crystal	symmetry	case	theory	result
KSbSe2	C2/c	-	r2SCAN+rVV10	static dielectric constant 16.6
TaS2	-	two-dimensional crystal, 180°-twisted bilayer, S-on-Ta stacking	LDA	density of states within about 0.2 eV of the Fermi level 0.710 states/eV per atom